Crystal & Symmetry & Method & Calculated band gap [eV] \\
\hline
VPbCaCl$_{6}$ & No. 163 & DFT-HSE06 & 3.61 \\
CoIr$_{2}$Nb & No. 63 & MVS & 0.00 \\